Simulation summary

- Co4Zn in P3m1: DFT (r2SCAN) net magnetisation 0.00 μB per formula unit
- CoPt5P in P4/mmm: DFT (r2SCAN) net magnetisation 0.00 μB per formula unit
- Sc(AsF6)F2 in P212121: r2SCAN+rVV10 net magnetisation 0.00 μB per formula unit
- RbHf2P3 in P-3m1: DFT (r2SCAN) net magnetisation 0.00 μB per formula unit
- telluronevskite (Bi3TeSe2): rev-vdW-DF2 net magnetisation 0.00 μB per formula unit
- RbNaRuF6 in P312: WC (remark: another spin order may be lower) net magnetisation 2.00 μB per formula unit
- Hf2Mn3Si in P63/mmc: DFT (r2SCAN) (remark: the magnetic order is undecided) net magnetisation 1.46 μB per formula unit
- KCuO2 in I4_1/amd: r2SCAN+U net magnetisation 0.00 μB per formula unit
- AgCuZnSiTe4 in I-4: HSE06+D3 net magnetisation 0.00 μB per formula unit
- Ge3Te2S in P-3m1: r2SCAN+rVV10 net magnetisation 0.00 μB per formula unit
- Sm2Pt2Cd in P4/mbm: DFT (r2SCAN) (remark: 4f moments left out) net magnetisation 0.00 μB per formula unit
- Fe3AlSi in Pm-3m: DFT-PBEsol (remark: another spin order may be lower) net magnetisation 4.83 μB per formula unit
- spinel MgRh2O4: r2SCAN+U+rVV10 net magnetisation 0.00 μB per formula unit
- Ag3PdBr2Cl6 in C2/m: DFT (r2SCAN) net magnetisation 0.4 μB per formula unit
- HfMnAu6 in C2/m: DFT-PBEsol net magnetisation 4.28 μB per formula unit
- LaAu2GeSi in I4mm: DFT (r2SCAN) net magnetisation 0.00 μB per formula unit
- KMo2F7 in I4/mmm: r2SCAN+U net magnetisation 0.00 μB per formula unit
- PtSnSe in P2_13: DFT (r2SCAN) net magnetisation 0.00 μB per formula unit
- CaIr2Si2 in I4/mmm: DFT (r2SCAN) net magnetisation 0.00 μB per formula unit
- Ba2AlTaO6 in Fm-3m: DFT (r2SCAN) net magnetisation 0.00 μB per formula unit
- MnHfTaO6 in P4_2nm: r2SCAN+U net magnetisation 0.00 μB per formula unit
- Sr2TeBr2 in R-3m: r2SCAN+rVV10 net magnetisation 0.00 μB per formula unit
- K2TiSi3O9 in P63/m: DFT (r2SCAN) net magnetisation 0.00 μB per formula unit
- Zn3MnO4 in Pmn2_1: r2SCAN+U (remark: the magnetic order is undecided) net magnetisation 5.00 μB per formula unit